First-principles data

S₄Y₂Zn (space group #227)
functional: DFT (r2SCAN)
vibrational entropy at 50 K: 18.9 J/(mol K)
vibrational entropy at 100 K: 65.1 J/(mol K)
vibrational entropy at 200 K: 150.5 J/(mol K)
vibrational entropy at 298 K: 212.8 J/(mol K)
vibrational entropy at 600 K: 329.0 J/(mol K)
vibrational entropy at 1000 K: 417.2 J/(mol K)

Ba5Er8Zn4O21 (space group I4/m)
functional: DFT (r2SCAN)
vibrational entropy at 50 K: 76 J/(mol K)
vibrational entropy at 100 K: 270 J/(mol K)
vibrational entropy at 200 K: 646 J/(mol K)
vibrational entropy at 298 K: 942 J/(mol K)
vibrational entropy at 600 K: 1547 J/(mol K)
vibrational entropy at 1000 K: 2018 J/(mol K)